Simulation summary

CuMg3O4 (Pm-3m) / DFT-r2SCAN / cell volume V (Z = 1): 73.84 Å³
Zn2STe (P3m1) / DFT (LDA) / cell volume V: 181.4 Å³ / number of formula units Z: 2
Na2Cr2SiS6 (C2/m) / DFT-r2SCAN / cell volume V: 415.6 Å³ / number of formula units Z: 2
HfNbGe4 (F222) / PET-MAD-S 1.6 (machine-learned potential) / cell volume V (24 atoms): 402.6 Å³ / volume per atom: 16.77 Å³
Mg2GeSe4 (Fd-3m) / DFT-HSE06 / cell volume V (Z = 8): 1278 Å³
AgCuAl6 (P4/mmm) / DFT-r2SCAN / cell volume V (Z = 1): 124.5 Å³
Cu2Al2Te3Se (C2) / r2SCAN+rVV10 / cell volume V: 408.8 Å³ / number of formula units Z: 2
InGaNAs (P3m1) / PET-OMat-S (machine-learned potential) / cell volume V (Z = 2): 158.3 Å³
silicon / CHGNet 0.3.0 (machine-learned potential) / cell volume V (8 atoms): 162.9 Å³
Au2Cl3 (R-3c) / DFT (LDA) (remark: doubtful) / cell volume V (hexagonal axes): 642.0 Å³ / number of atoms in the cell: 30 / volume per atom: 21.40 Å³
Cs2NaNbOH5 (I4mm) / SevenNet-0 (machine-learned potential) / cell volume V: 406.0 Å³ / number of formula units Z: 2 / volume per atom: 20.30 Å³
rock-salt LaSb (Fm-3m) / DFT-r2SCAN / cell volume V (8 atoms): 282.7 Å³
Ta2PtAl3 (R-3m) / DFT-PBEsol / cell volume V (hexagonal axes, Z = 3): 275.4 Å³
CsPbLuF6 (Pc) / DFT-PBE / cell volume V (Z = 2): 386.8 Å³
Zr5AgHg2 (P42/mcm) / DFT-PBEsol / cell volume V (16 atoms): 326.4 Å³
MgHg2Zn2S5 (Imm2) / LDA+U / cell volume V: 428.1 Å³ / number of formula units Z: 2 / volume per atom: 21.41 Å³
PdAl2 (Fm-3m) / DFT-PBE / cell volume V (12 atoms): 210.0 Å³
lithium bismuthate (R-3c) / DFT-PBEsol / cell volume V (hexagonal axes, 30 atoms): 359.8 Å³
Nb4Co3RuAl2 (C2) / DFT-PBEsol / cell volume V (20 atoms): 291.2 Å³
MnPd2Au9 (P4/mmm) / DFT-r2SCAN / cell volume V (Z = 1): 202.6 Å³
Ti2Cr2C3N (R-3m) / MACE-MPA-0 (machine-learned potential) / cell volume V (hexagonal axes): 214.5 Å³ / number of atoms in the cell: 24
HfPd5Ge (P4/mmm) / DFT-r2SCAN / cell volume V: 112.1 Å³ / number of formula units Z: 1
ZrTe (I41md) / r2SCAN+SOC / cell volume V (Z = 4): 194.6 Å³
lithium oxychloride (Pm-3m) / DFT-PBEsol / cell volume V (5 atoms): 56.60 Å³
Nb2WMoS8 (Cm) / PBE+D3(BJ) / cell volume V: 431.1 Å³ / number of formula units Z: 2 / volume per atom: 17.96 Å³
NH4CuAl2(NH3)F8 (P1) / DFT-r2SCAN / cell volume V (20 atoms): 182.4 Å³
C15H15NO (P21) / r2SCAN+rVV10 / cell volume V (Z = 2): 581.8 Å³ / volume per atom: 9.090 Å³
Pt2Ag5 (C2/m) / DFT-HSE06 / cell volume V (14 atoms): 234.9 Å³
CrNbO3 (R-3c) / DFT-PBEsol / cell volume V (hexagonal axes, Z = 6): 341.4 Å³ / volume per atom: 11.38 Å³
SrFe2O6 (P-31m) / DFT-r2SCAN (remark: not the ground state) / cell volume V (Z = 1): 111.7 Å³
rock-salt magnesium sulphide / OFR2 / cell volume V: 137.6 Å³ / number of atoms in the cell: 8
NiCo2B (Pnma) / MACE-MPA-0 (machine-learned potential) / cell volume V (Z = 4): 150.3 Å³